First-principles data

[r²SCAN] La2 Pd4 Sn3 Y1 (P-4m2): unit cell volume = 236.1 Å³, number of atoms in the cell = 10